chalcopyrite MgSnSb₂, temperature: 900, bands: hse06, carriers: holes, doping: 19 by AMSET without the carriers' screening of phonons (r²SCAN's bands fitted to HSE06's, with spin-orbit coupling) => S (AMSET, p = 10¹⁹ cm⁻³, T = 900 K) 397 μV/K, AMSET power factor S²σ at optimal hole doping at 900 K 32.7 μW/(cm K²), AMSET best-axis power factor S²σ at optimal hole doping at 900 K 33.2 μW/(cm K²), best-to-worst-axis S²σ ratio at 900 K from AMSET, at the hole concentration that maximises the best-axis S²σ 1.0, ZT_max (p-type, T = 900 K, κ_ph assumed) 1.47
WFeGe (F4̄3m), temperature: 900, bands: hse06, carriers: holes, doping: 19 by AMSET without the carriers' screening of phonons (r²SCAN's bands fitted to HSE06's, with spin-orbit coupling) => S (AMSET, p = 10¹⁹ cm⁻³, T = 900 K) 536 μV/K, AMSET power factor S²σ at optimal hole doping at 900 K 164.5 μW/(cm K²), AMSET best-axis power factor S²σ at optimal hole doping at 900 K 164.5 μW/(cm K²), best-to-worst-axis S²σ ratio at 900 K from AMSET, at the hole concentration that maximises the best-axis S²σ 1.0, ZT_max (p-type, T = 900 K, κ_ph assumed) 3.69